First-principles data

formula	space group	system	method	theoretical smallest direct gap [eV]
tetragonal Al₃NAs₂	I4̄m2, No. 119	+4.5% equibiaxial strain in (001), other strain components zero	r²SCAN	0.857